First-principles data

## TiIn$_2$KCl$_6$ (P$\bar{1}$)
r2SCAN+U+rVV10 results
electron density-of-states effective mass: 3.4 mₑ
N$_c$ at 300 K: 1.6e+20 cm⁻³
separation between the lowest conduction band and the next one of the same spin: 0.00 eV
energy of the opposite-spin conduction band minimum above the CBM: 0.61 eV
m$_h$: 2.3 mₑ
hole DOS effective mass: 2.1 mₑ

## ZrAgGe$_2$O$_7$ (C2)
r2SCAN meta-GGA results
electron density-of-states effective mass: 6.9 mₑ
N$_c$ at 300 K: 4.5e+20 cm⁻³
separation between the lowest conduction band and the next one of the same spin: 3.59 eV
m$_h$: 4.7 mₑ
hole DOS effective mass: 4.5 mₑ
VB effective density of states at 300 K: 2.4e+20 cm⁻³

## K3Ta3Si2O13 (P-62m)
r2SCAN meta-GGA results
electron density-of-states effective mass: 2.6 mₑ
N$_c$ at 300 K: 1e+20 cm⁻³
energy distance from the lowest conduction band to the next: 0.17 eV
m$_h$: 6.0 mₑ
hole DOS effective mass: 12 mₑ
VB effective density of states at 300 K: 1e+21 cm⁻³

## InScLi$_2$Cl$_6$ (R$\bar{3}$)
r2SCAN+rVV10 results
electron density-of-states effective mass: 6.0 mₑ
N$_c$ at 300 K: 3.7e+20 cm⁻³
energy distance from the lowest conduction band to the next: 0.03 eV
m$_h$: 1.1 mₑ
hole DOS effective mass: 1.2 mₑ
VB effective density of states at 300 K: 3.2e+19 cm⁻³

## PaK$_2$F$_6$ (P4$_2$/mnm)
r2SCAN meta-GGA results
electron density-of-states effective mass: 2.7 mₑ
N$_c$ at 300 K: 1.1e+20 cm⁻³
separation between the lowest conduction band and the next one of the same spin: 0.00 eV
energy of the opposite-spin conduction band minimum above the CBM: 0.06 eV
hole DOS effective mass: 24 mₑ
VB effective density of states at 300 K: 2.9e+21 cm⁻³

## RuCuF$_6$ (P$\bar{1}$)
r2SCAN meta-GGA results
electron density-of-states effective mass: 2.8 mₑ
N$_c$ at 300 K: 1.2e+20 cm⁻³
separation between the lowest conduction band and the next one of the same spin: 0.37 eV
energy of the opposite-spin conduction band minimum above the CBM: 1.75 eV
m$_h$: 3.3 mₑ
hole DOS effective mass: 4.6 mₑ

## Y$_6$Sr$_7$SeF$_{30}$ (R$\bar{3}$)
r2SCAN meta-GGA results
electron density-of-states effective mass: 18 mₑ
N$_c$ at 300 K: 2e+21 cm⁻³
energy distance from the lowest conduction band to the next: 0.00 eV
m$_h$: 47 mₑ
hole DOS effective mass: 23 mₑ
VB effective density of states at 300 K: 2.8e+21 cm⁻³

## BeMg$_2$Cl$_6$ (C2/c)
r2SCAN+rVV10 results
electron density-of-states effective mass: 0.45 mₑ
N$_c$ at 300 K: 7.6e+18 cm⁻³
energy distance from the lowest conduction band to the next: 1.05 eV
m$_h$: 6.2 mₑ
hole DOS effective mass: 6.8 mₑ
VB effective density of states at 300 K: 4.5e+20 cm⁻³

## LaUO4 (R-3m)
r2SCAN+U results
electron density-of-states effective mass: 14 mₑ
N$_c$ at 300 K: 1.3e+21 cm⁻³
separation between the lowest conduction band and the next one of the same spin: 0.07 eV
m$_h$: 4.7 mₑ
hole DOS effective mass: 7.7 mₑ
VB effective density of states at 300 K: 5.3e+20 cm⁻³

## PuAgKTe$_3$ (Cmcm)
r2SCAN+rVV10 results
electron density-of-states effective mass: 11 mₑ
N$_c$ at 300 K: 8.8e+20 cm⁻³
separation between the lowest conduction band and the next one of the same spin: 0.00 eV
m$_h$: 1.9 mₑ
hole DOS effective mass: 4.1 mₑ
VB effective density of states at 300 K: 2.1e+20 cm⁻³

## PdSrF$_6$ (R$\bar{3}$)
r2SCAN meta-GGA results
electron density-of-states effective mass: 20 mₑ
N$_c$ at 300 K: 2.2e+21 cm⁻³
energy distance from the lowest conduction band to the next: 0.00 eV
m$_h$: 6.4 mₑ
hole DOS effective mass: 16 mₑ
VB effective density of states at 300 K: 1.6e+21 cm⁻³

## VAlO$_3$ (Pnma)
r2SCAN+U results
electron density-of-states effective mass: 2.4 mₑ
N$_c$ at 300 K: 9.6e+19 cm⁻³
separation between the lowest conduction band and the next one of the same spin: 0.00 eV
energy of the opposite-spin conduction band minimum above the CBM: 1.18 eV
m$_h$: 5.2 mₑ
hole DOS effective mass: 5.1 mₑ